Calculated properties

With r2SCAN+rVV10, we obtain for Li26AgBi9 [P31m] a cell volume of 671.0 Å³ and a number of formula units Z of 1.
With PET-OMat-S (machine-learned potential), we obtain for TiTa₂NbO₈ [C2/m] a unit cell volume (24 atoms) of 284.8 Å³.